Calculations on monoclinic Mg5Ti13O30 (space group No. 8) with r2SCAN+U yield a single-crystal elastic constant C44 of 87.5 GPa, a single-crystal elastic constant C55 of 63.5 GPa, a single-crystal elastic constant C66 of 82.5 GPa, a single-crystal elastic constant C15 of -8.1 GPa, a single-crystal elastic constant C25 of 6.7 GPa and a single-crystal elastic constant C35 of 17.1 GPa. Calculations on orthorhombic Tb2ReB6 (space group No. 55) with r2SCAN meta-GGA yield a mean Bader effective charge QB of Tb of 1.60 e, a mean Bader effective charge QB of Re of 0.25 e and a mean Bader effective charge QB of B of -0.57 e. With vdW-DF-cx, we obtain for hexagonal Mg2RuGa (space group No. 194) (remark: doubtful: it includes the strain energy of another functional's geometry) a formation energy per atom of -0.15 eV/atom. With r2SCAN + spin-orbit coupling, we obtain for free carriers (electrons) in rhombohedral LuBi3O6 (space group No. 148) a 300 K Seebeck coefficient when doped to 1e+18 carriers per cubic centimeter of -623 uV/K, a 300 K Seebeck coefficient when doped to 1e+19 carriers per cubic centimeter of -425 uV/K, a 300 K Seebeck coefficient when doped to 1e+20 carriers per cubic centimeter of -234 uV/K and a 300 K Seebeck coefficient when doped to 1e+21 carriers per cubic centimeter of -73 uV/K. With DD-r2SCANH, we obtain for monoclinic HgSb2Se2Cl2 (space group No. 12) a calculated lowest direct band-gap energy E_dir of 1.728 eV. With HSE06 hybrid DFT, we obtain for orthorhombic Cu2GeS2Te (space group No. 44) (uniaxial [010] strain of -1%) a calculated bandgap of 1.10 eV. Calculations on rhombohedral Mn2(SO4)3 (space group No. 148) (T = 300 K) with r2SCAN+U yield a frequency at 50% cumulative lattice thermal conductivity for 100 nm grains of 54 cm⁻¹ and a frequency at 90% cumulative lattice thermal conductivity for 100 nm grains of 209 cm⁻¹. With r2SCAN meta-GGA, we obtain for tetragonal La2Ir4GaGe3 (space group No. 115) a B0 of 159 GPa. With r2SCAN+rVV10 shifted to the HSE06 gap, we obtain for tetragonal KYbBi (space group No. 129) a calculated excess of the optical onset over the energy gap of 0.11 eV, a photon energy at which the direct absorption coefficient reaches 10 μm⁻¹ of 1.78 eV, a coefficient of direct absorption for 589 nm light of 15 per μm and a theoretical maximum power conversion efficiency of a 0.5 μm thick solar cell from direct absorption of 30.1 %. Calculations on the N_O defect in trigonal Pb2(BO3)Br (space group No. 150) with r2SCAN with HSE06 band edges yield a zero-phonon line for electron capture in charge state 0 of 2.74 eV, an E_rel (e⁻ capture at q = 0) of 0.96 eV, a mean phonon energy Eph for capture of an electron by the 0 charge state of 62 meV, a classical barrier for electron capture by multiphonon emission at a center of charge 0 of 0.82 eV, an emission peak energy for radiative electron capture in charge state 0 of 1.78 eV and a FWHM at 300 K of the luminescence from electron capture by a centre of charge 0 of 0.63 eV. Calculations on monoclinic Sr2Bi2O2Te3 (space group No. 12) with MS0 yield a calculated lowest direct band-gap energy E_dir of 1.225 eV. With HSE06 hybrid DFT, we obtain for type-I clathrate Si a calculated bandgap of 1.89 eV. In the lab, Si (phase not stated) shows a band gap of 1.12 eV (indirect, intrinsic). With DFT-LDA, we obtain for rock salt BaO (space group No. 225) (under +3% shear between [001] and [110]) (remark: doubtful) a directionally averaged hole effective mass (harmonic mean) of 0.920 m₀. With HLE16, we obtain for trigonal MgBeZn2Te4 (space group No. 156) a CBM effective mass of 0.20 m₀. Calculations on tetragonal BaPr2PdO5 (space group No. 127) with a thermal average over PBEsol's bands (fitted to HSE06's) yield a m*_cond (electrons, HSE06 bands) of 2.713 m₀. Calculations on tetragonal MnNiZn2 (space group No. 139) with r2SCAN meta-GGA yield a 400–700 nm absorption cross section per volume of a sphere in water in the small-particle limit of 15 μm²/μm³ and a 700–1350 nm absorption cross section per volume of a sphere in water in the small-particle limit of 6.6 μm²/μm³. Calculations on monoclinic CaMg3Si4O12 (space group No. 5) (T = 300 K) with r2SCAN meta-GGA yield a lattice thermal conductivity κL in the a direction of 4.9 W/m·K, a κ_lat (b axis) of 4.1 W/m·K and a lattice thermal conductivity κl in the c direction of 8.3 W/m·K. With r2SCAN meta-GGA, we obtain for orthorhombic Ca2BiTaO6 (space group No. 38) a lattice constant a of 7.444 Å, a cell parameter along the b axis of 5.979 Å, a c-axis lattice parameter of 9.508 Å, a D_calc of 4.442 g/cm3, an average distance from each atom to its closest neighbor of 2.008 Å and a d_min(Bi–any atom) of 2.059 Å. With r2SCAN meta-GGA, we obtain for ζ′-Au5Sn (under +1.5% shear between [0001] and [1-100]) (remark: doubtful) an E(ε) − E(0) of 0.354 meV per atom. With GAM, we obtain for La2CoIn8 (space group P4/mmm) a cell volume per atom of 25.8 Å³/atom. With r2SCAN+rVV10 with HSE06 band edges, we obtain for the trigonal Mg3Sb2(0001)/SiC(110) [F-43m] interface a VBO (Mg3Sb2 relative to SiC) of 1.02 eV and a CBO (Mg3Sb2 relative to SiC) of -0.685 eV. With r2SCAN+U, we obtain for szomolnokite (FeSO4·H2O) (space group No. 15) an energy above the hull (EAH) of 0.0 meV per atom and a D_calc of 3.07 g/cm3. In the lab, it shows a density of 3 g/cm³ (szomolnokite). Calculations on the Co_Ca defect in orthorhombic Ba2CaBi2 (space group No. 36) with HSE06 hybrid DFT yield a charge-state transition level (0/-1) referenced to the VBM of 0.88 eV and a charge-state transition level (0/-1) under the CBM of 0.49 eV. Calculations on the Sc_Y defect in monoclinic YSc2In3Se6 (space group No. 12) (at the allowed chemical potentials that minimize its formation energy) with r2SCAN+rVV10 with HSE06 band edges yield a defect formation enthalpy with the Fermi energy at midgap of 0.00 eV. With r2SCAN+rVV10, we obtain for amorphous Al2O3-HfO2-SiO2 (molar ratio 29.9:41.6:28.6) (remark: a learned potential made the glass) a harmonic lattice specific heat CV at 100 K of 0.156 J/g·K, a harmonic lattice specific heat CV at 150 K of 0.249 J/g·K, a harmonic lattice specific heat CV at 200 K of 0.329 J/g·K, a harmonic lattice specific heat CV at 250 K of 0.393 J/g·K, a harmonic lattice specific heat CV at 300 K of 0.443 J/g·K and a harmonic lattice specific heat CV at 400 K of 0.513 J/g·K. With r2SCAN+U, we obtain for triclinic MgMo2O2(PO4)2 (space group No. 2) an energy above the hull (EAH) of 36 meV per atom and a D_calc of 4.05 g/cm3. With r2SCAN meta-GGA, we obtain for monoclinic V4Ga3Al2 (space group No. 12) a V 3d orbital occupancy per atom of 4.0, a mean energy of the filled vanadium 3d states measured from the Fermi level of -1.79 eV, a Ga 4s orbital occupancy per atom of 1.1, a mean energy of the filled gallium 4s states measured from the Fermi level of -7.08 eV, a Ga 4p orbital occupancy per atom of 2.4 and a mean energy of the filled gallium 4p states measured from the Fermi level of -3.88 eV. Calculations on monoclinic LaAg(CO3)2 (space group No. 15) with r2SCAN meta-GGA yield a Frohlich constant for electrons of 3.71, a polaron binding energy for electrons of 175 meV, a polaronic electron mass of 1.9 m₀, an αh of 14.1 and an average LO phonon energy of 45 meV. With r2SCAN meta-GGA, we obtain for orthorhombic SrTbAl3O7 (space group No. 35) (remark: 4f levels left out) an energy above the hull (EAH) of 19 meV per atom and a D_calc of 4.70 g/cm3. With r2SCAN meta-GGA, we obtain for Ru-99 Moessbauer spectrometry of hexagonal TcRu3 (space group No. 194) a δ(Ru) relative to metallic Ru of 0.05 mm/s, a Ru quadrupole coupling constant of -0.17 mm/s, a principal EFG component Vzz at the Ru site of -2.24 ×10²¹ V/m² and an electric field gradient asymmetry η at the ruthenium nucleus of 0.13. Calculations on Sr2PdScO6 (space group P21/c) with r2SCAN meta-GGA yield a Sc quadrupolar coupling constant CQ (absolute value) of 1.21 MHz and a highest Sc NQR frequency of 0.253 MHz. With r2SCAN+U, we obtain for triclinic Mg3FeCr8O16 (space group No. 1) a single-crystal elastic constant C44 of 68.8 GPa, a single-crystal elastic constant C55 of 63.1 GPa, a single-crystal elastic constant C66 of 79.8 GPa, a single-crystal elastic constant C14 of 20.9 GPa, a single-crystal elastic constant C15 of -1.7 GPa and a single-crystal elastic constant C16 of -0.2 GPa.